HoAgSn [P6_3mc] by DFT (r2SCAN) -> ε″ (interband, 0.5 eV) 3.8, ε″ (interband, 0.75 eV) 4.1, ε″ (interband, 1 eV) 20, ε″ (interband, 1.25 eV) 15, ε″ (interband, 1.5 eV) 14, ε″ (interband, 2 eV) 33
Sc2NiPt3 [Cmmm] by DFT (r2SCAN) -> Vzz at the Sc nucleus -1.70 ×10²¹ V/m², electric field gradient asymmetry η at the scandium nucleus 0.10, absolute value of eQV_zz/h at the scandium nucleus 9.05 MHz, highest Sc NQR frequency 1.94 MHz, Vzz at the Ni nucleus -1.33 ×10²¹ V/m², electric field gradient asymmetry η at the nickel nucleus 0.72
Sc3MgFe8 [R3m] by DFT (r2SCAN) (remark: metallic, and in good metals electrons carry most of the heat) -> B/G ratio 1.81, vl 5.87 km/s, shear wave velocity 3.32 km/s, Debye-averaged speed of sound 3.69 km/s, ΘD 449 K, glass limit of κ_lat 1.2 W/mK
Rb5Te2I2 [Cmce] by r²SCAN+rVV10 -> number of 5p electrons per iodine atom in filled states 5.7, normalized first moment of the occupied I 5p projected density of states about the VBM -2.89 eV
Na2Eu(CO3)F3 [Pbca] by DFT (r2SCAN) -> magnetic moment 0.60 Bohr magnetons per atom
Ca2Cu2Ga3 [C2/m] by DFT (r2SCAN) -> ε″ (interband, 0.5 eV) 75, ε″ (interband, 0.75 eV) 45, ε″ (interband, 1 eV) 27, ε″ (interband, 1.25 eV) 20, ε″ (interband, 1.5 eV) 21, ε″ (interband, 2 eV) 21
AuCd-type MoIr, T = 300 K by DFT (r2SCAN) -> median group velocity vg of the heat carriers in the most thermally resistive direction 1.6 km/s, median lifetime of the phonons responsible for heat conduction along the hardest heat-flow direction 21 ps
CaZrMn4Si4 [P4/mmm] by PBEsol+DMFT at 600 K with a fixed double counting -> magnetic-ion character at the poorer band edge in DMFT, set to 0 if gapless or if a wide band determines the gap 0.00 %
beryllium (0001)/tungsten trioxide (−101) (monoclinic tungsten trioxide structure) interface by r²SCAN+rVV10 with HSE06 band edges -> φBn -0.07 eV
SnZnSeTe [Cc] by DFT (PBEsol) -> average Sn-site bond length (4 nearest neighbors) 2.972 Å
Lu2MoO6 [C2/c] by DFT (r2SCAN) -> Fröhlich coupling constant α for electrons 7.55, mean energy of the longitudinal polar phonons 59 meV
melt-quenched amorphous GeAsTe (atomic ratio Ge:As:Te = 22:31:47) by r²SCAN+rVV10 (remark: a learned potential made the glass) -> density 5.27 g/cm3
Li6CoO4 [P42/nmc] by r²SCAN+U and HSE06 -> centre of the most intense infrared absorption band 463 1/cm, IR intensity of the most intense mode 1427 km/mol, sum of IR intensities 5250 km/mol, wavenumber of the highest-lying longitudinal polar phonon 747 1/cm
LiIn [Fd-3m] by AM05 -> compression modulus 37 GPa; vs observed: bulk modulus 39 GPa (NaTl type)
SrMg2Sn2 [Cmme], aluminum-for-tin substitution (Al(Sn)) (4-fold site), 1 in every 12 substituted by DFT (r2SCAN) (remark: doubtful: it includes the strain energy of another functional's geometry) -> substitution energy E_sub 0.52 eV
Li5InS4 [Pmmn] by strained cells' stresses (r²SCAN+rVV10) -> P-wave modulus (AMSET input) 65 GPa
FeNi12Si3 [P4/mmm] by DFT (r2SCAN) -> magnetic moment 0.40 Bohr magnetons per atom
Li2PbUO6 [R3] by hybrid DFT (HSE06) -> calculated Eg^dir 3.16 eV, bandgap calculated with spin–orbit coupling (SOC) 2.73 eV, calculated lowest direct energy gap with spin–orbit effects 2.88 eV
Pa2FePt3Si4 [P-4m2] by DFT (r2SCAN) -> unsigned on-site spin magnetic moment (Fe, w/ SOC) 1.91 μB
PuPd6Hg [P4/mmm] by DFT (r2SCAN) -> unsigned on-site spin magnetic moment (Pu, w/ SOC) 3.88 μB
Y3Pd4 [R-3] by DFT (r2SCAN) -> calculated electronic band gap 0.00 eV
Ni3RuGa4 [P4/mmm] by DFT (r2SCAN) -> ε″ (interband, 3 eV) 9.4, ε″ (interband, 5 eV) 9.9
AgIn4SbSe8 [R3m] by hybrid DFT (HSE06) -> bandgap calculated with spin–orbit coupling (SOC) 0.00 eV
Li5Se [P-62m] by hybrid DFT (HSE06) -> calculated electronic band gap 0.00 eV